[r2SCAN+SOC] Zr₂NTe [P6₃/mmc]: unit cell volume (Z = 2) = 141.9 Å³, volume per atom = 17.73 Å³